- orthorhombic SrCa3Si2 [Pmc21], p-type conduction: r²SCAN + SOC (remark: The undoped crystal's own electrons and holes change the coefficient by 10 μV/K or more up to 10¹⁸ per cm³ at 600 K and up to 10¹⁹ at 900 K, and the second set's often at heavier doping and lower temperature too. Those values, of which some even have their sign reversed, hang on the gap, and on giving electrons and holes the same relaxation time. r2SCAN usually makes a gap too narrow. HSE06 gives these bands a gap of 0.81 eV) maximum PF/τ at room temperature 7.4 ×10¹⁰ W/(m K² s), maximum PF/τ at 600 K 18 ×10¹⁰ W/(m K² s), maximum PF/τ at 900 K 26 ×10¹⁰ W/(m K² s)
- orthorhombic Mg2Si [Pnma], n-type carriers: r²SCAN + SOC (remark: The undoped crystal's own electrons and holes change the coefficient by 10 μV/K or more up to 10²⁰ per cm³ at 300 K, up to 10²¹ at 600 K and up to 10²¹ at 900 K, and the second set's often at heavier doping and lower temperature too. Those values, of which some even have their sign reversed, hang on the overlap, and on giving electrons and holes the same relaxation time. r2SCAN can close a real gap) maximum PF/τ at room temperature 2.1 ×10¹⁰ W/(m K² s), maximum PF/τ at 600 K 5.6 ×10¹⁰ W/(m K² s), maximum PF/τ at 900 K 7.9 ×10¹⁰ W/(m K² s)
- monoclinic ZrTi2Ni4As4 [Pm], n-type carriers: r²SCAN + SOC (remark: The undoped crystal's own electrons and holes change the coefficient by 10 μV/K or more up to 10²¹ per cm³ at 300 K, up to 10²¹ at 600 K and up to 10²¹ at 900 K, and the second set's often at heavier doping and lower temperature too. Those values hang on the overlap, and on giving electrons and holes the same relaxation time. r2SCAN can close a real gap. HSE06 gives these bands no gap) maximum PF/τ at room temperature 3.7 ×10¹⁰ W/(m K² s), maximum PF/τ at 600 K 2.7 ×10¹⁰ W/(m K² s), maximum PF/τ at 900 K 1.2 ×10¹⁰ W/(m K² s)
- monoclinic Zn3SeS2 [Cc], n-type carriers: HSE06 + SOC maximum PF/τ at room temperature 1.7 ×10¹⁰ W/(m K² s), maximum PF/τ at 600 K 4.7 ×10¹⁰ W/(m K² s), maximum PF/τ at 900 K 8.4 ×10¹⁰ W/(m K² s)
- AgInS2 [Pna21], holes: HSE06 + SOC maximum PF/τ at room temperature 11 ×10¹⁰ W/(m K² s), maximum PF/τ at 600 K 26 ×10¹⁰ W/(m K² s), maximum PF/τ at 900 K 37 ×10¹⁰ W/(m K² s)
- tetragonal SrHfO3 [I4/mcm], n-type carriers: HSE06 + SOC maximum PF/τ at room temperature 7.4 ×10¹⁰ W/(m K² s), maximum PF/τ at 600 K 25 ×10¹⁰ W/(m K² s), maximum PF/τ at 900 K 51 ×10¹⁰ W/(m K² s)
- Ba2Cu2HfS5 [C2/m], electrons: HSE06 + SOC maximum PF/τ at room temperature 4.9 ×10¹⁰ W/(m K² s), maximum PF/τ at 600 K 15 ×10¹⁰ W/(m K² s), maximum PF/τ at 900 K 24 ×10¹⁰ W/(m K² s)
- tetragonal Rb2NaHoF6 [I4/m], p-type conduction: r²SCAN + SOC (remark: The holes are so heavy that they may hop rather than move in bands, which the calculation assumes) maximum PF/τ at room temperature 21 ×10¹⁰ W/(m K² s), maximum PF/τ at 600 K 20 ×10¹⁰ W/(m K² s), maximum PF/τ at 900 K 18 ×10¹⁰ W/(m K² s)
- monoclinic LiLaP4O12 [C2/c], p-type conduction: HSE06 + SOC (remark: The holes are so heavy that they may hop rather than move in bands, which the calculation assumes) maximum PF/τ at room temperature 3.6 ×10¹⁰ W/(m K² s), maximum PF/τ at 600 K 3.9 ×10¹⁰ W/(m K² s), maximum PF/τ at 900 K 3.9 ×10¹⁰ W/(m K² s)
- orthorhombic Ge2TeSe [Pmc21], n-type carriers: HSE06 + SOC maximum PF/τ at room temperature 8.4 ×10¹⁰ W/(m K² s), maximum PF/τ at 600 K 29 ×10¹⁰ W/(m K² s), maximum PF/τ at 900 K 63 ×10¹⁰ W/(m K² s)
- K4PdP2S8 [P-1], holes: r²SCAN + SOC maximum PF/τ at room temperature 6.7 ×10¹⁰ W/(m K² s), maximum PF/τ at 600 K 7.9 ×10¹⁰ W/(m K² s), maximum PF/τ at 900 K 8.0 ×10¹⁰ W/(m K² s)
- trigonal Sr2CaS3 [P-3m1], n-type carriers: r²SCAN + SOC maximum PF/τ at room temperature 11 ×10¹⁰ W/(m K² s), maximum PF/τ at 600 K 30 ×10¹⁰ W/(m K² s), maximum PF/τ at 900 K 53 ×10¹⁰ W/(m K² s)